orthorhombic Al8CrIr2 [Immm, No. 71] / r2SCAN / stiffness coefficient c44: 120 GPa / stiffness coefficient c55: 111 GPa / stiffness coefficient c66: 86.5 GPa
orthorhombic Ge6Mn4Zr [Fmm2, No. 42] / r2SCAN / stiffness coefficient c11: 170 GPa / stiffness coefficient c12: 76.2 GPa / stiffness coefficient c13: 46.1 GPa / stiffness coefficient c22: 138 GPa / stiffness coefficient c23: 65.7 GPa / stiffness coefficient c33: 190 GPa
monoclinic CuIrO6Sr [C2, No. 5] / r2SCAN and HSE06 / stiffness coefficient c11: 164 GPa / stiffness coefficient c12: 76.9 GPa / stiffness coefficient c13: 61.0 GPa / stiffness coefficient c22: 177 GPa / stiffness coefficient c23: 54.7 GPa / stiffness coefficient c33: 99.1 GPa
C8H8CoN4O2S2 [P21/c] / r2SCAN+rVV10 / stiffness coefficient c11: 68.3 GPa / stiffness coefficient c12: 11.0 GPa / stiffness coefficient c13: 24.5 GPa / stiffness coefficient c22: 27.8 GPa / stiffness coefficient c23: 6.7 GPa / stiffness coefficient c33: 36.2 GPa